Simulation summary

crystal  symmetry  functional  remark  result
Si0.58Ca0.16Ti0.15B0.11O1.78 glass  -  r2SCAN+rVV10  a learned potential made the glass; the cells have voids; this method failed its lab check; its conductivities tend to be low  thermal conductivity (Allen-Feldman, 600 K) 0.952 W/(m K)
Mo5NbZr2  C2/m  MACE-MPA-0 (machine-learned potential)  -  lowest zone-center optical phonon frequency (negative if imaginary) 96.95 cm⁻¹
Ti3MoAl2  P-3m1  r2SCAN meta-GGA  -  cell volume per atom 16 Å3/atom
Al2CuPd  Fm-3m  DFT (PBEsol)  -  elastic constant C44 95.42 GPa; Poisson's ratio (Voigt–Reuss–Hill average) 0.358